DFT results

rhombohedral AgBiSe2 [R-3m]; r2SCAN + spin-orbit coupling (remark: The undoped crystal's own electrons and holes change the coefficient by 10 μV/K or more up to 10¹⁸ per cm³ at 300 K, up to 10¹⁹ at 600 K and up to 10²⁰ at 900 K, and the second set's often at heavier doping and lower temperature too. Those values hang on the gap, and on giving electrons and holes the same relaxation time. r2SCAN usually makes a gap too narrow. HSE06 gives these bands a gap of 0.38 eV); Seebeck coefficient at zero doping and T = 300 K 112 uV/K; Seebeck coefficient at zero doping and T = 600 K 118 uV/K; Seebeck coefficient at zero doping and T = 900 K 119 uV/K
K2Se3 (dipotassium triselenide) [Cmc21]; HSE06 + spin-orbit coupling; Seebeck coefficient at zero doping and T = 900 K -714 uV/K
Ag2 O2 Pd1 [Immm]; r2SCAN + spin-orbit coupling (remark: The undoped crystal's own electrons and holes change the coefficient by 10 μV/K or more up to 10¹⁸ per cm³ at 300 K, up to 10²⁰ at 600 K and up to 10²⁰ at 900 K, and the second set's often at heavier doping and lower temperature too. Those values, of which some even have their sign reversed, hang on the gap, and on giving electrons and holes the same relaxation time. r2SCAN usually makes a gap too narrow. HSE06 gives these bands a gap of 1.10 eV); Sa (undoped, 300 K) 215 uV/K; Sa (undoped, 600 K) 57 uV/K; Sa (undoped, 900 K) -12 uV/K; thermoelectric power of the undoped crystal parallel to the b axis at room temperature -168 uV/K; thermoelectric power of the undoped crystal parallel to the b axis at 600 K -94 uV/K; thermoelectric power of the undoped crystal parallel to the b axis at 900 K -63 uV/K
Ag2 As1 Cu1 S4 [I-4]; r2SCAN + spin-orbit coupling (remark: The undoped crystal's own electrons and holes change the coefficient by 10 μV/K or more up to 10¹⁸ per cm³ at 600 K and up to 10¹⁹ at 900 K, and the second set's often at heavier doping and lower temperature too. Those values, of which some even have their sign reversed, hang on the gap, and on giving electrons and holes the same relaxation time. r2SCAN usually makes a gap too narrow. HSE06 gives these bands a gap of 1.34 eV); Sa (undoped, 300 K) -654 uV/K; Sa (undoped, 600 K) -291 uV/K; Sa (undoped, 900 K) -184 uV/K; thermopower S (undoped, c direction, 300 K) -677 uV/K; thermopower S (undoped, c direction, 600 K) -307 uV/K; thermopower S (undoped, c direction, 900 K) -163 uV/K
Cu1 S1 Sc1 Se1 [C2/m]; HSE06 + spin-orbit coupling; Seebeck coefficient at zero doping and T = 900 K 218 uV/K
Ta2NiSe7 [C2/m]; HSE06 + spin-orbit coupling; Seebeck coefficient at zero doping and T = 300 K -7 uV/K; Seebeck coefficient at zero doping and T = 600 K -3 uV/K; Seebeck coefficient at zero doping and T = 900 K -2 uV/K
Cd1 Hg1 Te2 [Cm]; HSE06 + spin-orbit coupling; Seebeck coefficient at zero doping and T = 300 K -613 uV/K; Seebeck coefficient at zero doping and T = 600 K -294 uV/K; Seebeck coefficient at zero doping and T = 900 K -193 uV/K
As3 P1 Si2 Zn2 [C2]; r2SCAN + spin-orbit coupling; Seebeck coefficient at zero doping and T = 900 K -62 uV/K